crystal  symmetry  functional  vibrational free energy (50 K) [meV/atom]  vibrational free energy (100 K) [meV/atom]  vibrational free energy (200 K) [meV/atom]  vibrational free energy (298 K) [meV/atom]  vibrational free energy (600 K) [meV/atom]  vibrational free energy (1000 K) [meV/atom]
In2CrS4  Imma, no. 74  DFT-r2SCAN  35  32  15  -13  -140  -366
V3WSe8  Cm, no. 8  r²SCAN+rVV10  35  32  16  -11  -136  -360
MgTiRhGa  F-43m  DFT-r2SCAN  38  36  21  -4  -123  -339
CsEr2Ag3Te5  Cmcm, no. 63  r²SCAN+rVV10  15  6  -28  -73  -256  -559
alpha2-Ti3Al  -  DFT-r2SCAN  43  41  30  9  -97  -295
In5As3Se3  Pmm2, no. 25  r²SCAN+rVV10  25  18  -7  -44  -200  -466
CoB2O4  C2/c  r²SCAN+U  112  112  108  99  47  -71
Ba2CaB2S6  C2/m  DFT-r2SCAN  49  45  27  0.0  -121  -340